Q: What does r²SCAN give for CoPd5 in Cmmm?
A: The total spin moment per formula unit is 3.87 μB.

Q: What does r2SCAN+U give for Ba8Mn8O23 in Amm2?
A: The total spin moment per formula unit is 0.00 μB.

Q: What does r2SCAN+U give for FeLiNaO3 in Fdd2?
A: The total spin moment per formula unit is 0.00 μB.

Task: estimate the r²SCAN result for Mg5Se4S in Immm.
Answer: total spin moment per formula unit 0.00 μB